Na2LiAu3 (P63/mmc) | DFT-r2SCAN | energy above the convex hull 0.0 meV per atom | atomisation energy per atom 2.78 eV atom⁻¹ | total DOS at the Fermi energy 0.25 per eV per atom | bare linear specific-heat coefficient γ<sub>b</sub> 3.54 mJ/(mol K²) | density 9.28 g/cm^3 | ΔH<sub>f</sub> (incl. SOC) -0.449 eV atom⁻¹
TiTaSe4 (P2/m) | r2SCAN+rVV10 | energy above the convex hull 10 meV per atom | atomisation energy per atom 5.12 eV atom⁻¹ | total DOS at the Fermi energy 0.37 per eV per atom | bare linear specific-heat coefficient γ<sub>b</sub> 5.28 mJ/(mol K²) | density 6.65 g/cm^3 | ΔH<sub>f</sub> (incl. SOC) -1.110 eV atom⁻¹
tetragonal Ba<sub>2</sub>Pt<sub>3</sub>AgBi<sub>4</sub> (P-4m2) | r2SCAN+rVV10 | energy above the convex hull 18 meV per atom | atomisation energy per atom 4.26 eV atom⁻¹ | total DOS at the Fermi energy 0.42 per eV per atom | bare linear specific-heat coefficient γ<sub>b</sub> 9.9 mJ/(mol K²) | density 11.3 g/cm^3 | ΔH<sub>f</sub> (incl. SOC) -0.569 eV atom⁻¹
Zr5CSb3 (P63/mcm) | DFT-r2SCAN | energy above the convex hull 0.0 meV per atom | atomisation energy per atom 5.74 eV atom⁻¹ | total DOS at the Fermi energy 0.69 per eV per atom | bare linear specific-heat coefficient γ<sub>b</sub> 14.76 mJ/(mol K²) | density 7.70 g/cm^3 | ΔH<sub>f</sub> (incl. SOC) -0.882 eV atom⁻¹
hexagonal HfNiCuAl (P-6m2) | DFT-r2SCAN | energy above the convex hull 18 meV per atom | atomisation energy per atom 5.13 eV atom⁻¹ | total DOS at the Fermi energy 0.60 per eV per atom | bare linear specific-heat coefficient γ<sub>b</sub> 5.64 mJ/(mol K²) | density 9.33 g/cm^3 | ΔH<sub>f</sub> (incl. SOC) -0.507 eV atom⁻¹
orthorhombic ThNi (Pnma) | DFT-r2SCAN | energy above the convex hull 0.0 meV per atom | atomisation energy per atom 5.68 eV atom⁻¹ | total DOS at the Fermi energy 0.80 per eV per atom | bare linear specific-heat coefficient γ<sub>b</sub> 3.76 mJ/(mol K²) | density 11.27 g/cm^3 | ΔH<sub>f</sub> (incl. SOC) -0.416 eV atom⁻¹
MoGa12 (Im-3m) | DFT-r2SCAN | energy above the convex hull 28 meV per atom | atomisation energy per atom 3.09 eV atom⁻¹ | total DOS at the Fermi energy 0.14 per eV per atom | bare linear specific-heat coefficient γ<sub>b</sub> 4.3 mJ/(mol K²) | density 6.73 g/cm^3
orthorhombic Eu<sub>3</sub>Rh (Pnma) | DFT-r2SCAN | energy above the convex hull 0.0 meV per atom | atomisation energy per atom 3.33 eV atom⁻¹ | total DOS at the Fermi energy 0.91 per eV per atom | bare linear specific-heat coefficient γ<sub>b</sub> 8.56 mJ/(mol K²) | density 7.52 g/cm^3
SrMg3In (P21/m) | DFT-r2SCAN | energy above the convex hull 61 meV per atom | atomisation energy per atom 2.06 eV atom⁻¹ | total DOS at the Fermi energy 0.46 per eV per atom | bare linear specific-heat coefficient γ<sub>b</sub> 5.45 mJ/(mol K²) | density 3.20 g/cm^3
tetragonal Sr<sub>2</sub>PtGa<sub>3</sub>Al<sub>4</sub> (P-4m2) | DFT-r2SCAN | energy above the convex hull 95 meV per atom | atomisation energy per atom 3.78 eV atom⁻¹ | total DOS at the Fermi energy 0.30 per eV per atom | bare linear specific-heat coefficient γ<sub>b</sub> 7.1 mJ/(mol K²) | density 5.53 g/cm^3 | ΔH<sub>f</sub> (incl. SOC) -0.554 eV atom⁻¹
monoclinic CrNi<sub>2</sub>Pd<sub>6</sub> (C2/m) | DFT-r2SCAN | energy above the convex hull 52 meV per atom | atomisation energy per atom 4.18 eV atom⁻¹ | total DOS at the Fermi energy 0.92 per eV per atom | bare linear specific-heat coefficient γ<sub>b</sub> 19.62 mJ/(mol K²) | density 10.6 g/cm^3
Zr2SnSiTe2 (P-4m2) | DFT-r2SCAN | energy above the convex hull 55 meV per atom | atomisation energy per atom 4.78 eV atom⁻¹ | total DOS at the Fermi energy 0.15 per eV per atom | bare linear specific-heat coefficient γ<sub>b</sub> 2.16 mJ/(mol K²) | density 7.10 g/cm^3 | ΔH<sub>f</sub> (incl. SOC) -0.800 eV atom⁻¹